compound  space group  system  method  remark  lowest q = 0 optical phonon frequency ν_opt (minus sign if imaginary) [cm-1]
B4Ni  R-3m  -1% biaxial strain in the (0001) plane  GGA-PBEsol  -  295.9
AlCa3  P-6m2  -  HSE  -  53.31
AuNi2Y3  P4/mmm  -  PET-OMat-S (machine-learned potential)  -  50.22
ordered In0.25Al0.75P0.75Sb0.25  P3m1  -  PET-OMat-S (machine-learned potential)  -  41.89
Sn2PbSi  P3m1  -  LDA  -  25.77
BaGa2GeMn  P4/mmm  +2.4% biaxial strain in the (100) plane  MACE-MPA-0 (machine-learned potential)  -  45.40
Na2SnSTe2  P3m1  -  GGA-PBEsol  -  40.41
Ga2H6Ra  R3m  -  HSE06+D3(BJ)  -  -266.9
GeHf2S4Se2  Cm  -1.5% uniaxial strain along [010]  SevenNet-0+D3(BJ) (machine-learned potential)  -  52.48
BiO6ScSr2  R-3  -  HSE  -  -31.13
Br2IK  R-3m  -  GGA-PBEsol  doubtful: two programs disagree under PBEsol  30.54
BiSbSeTe2  P2/m  +1.5% uniaxial strain along [010]  BEEF-vdW  -  34.80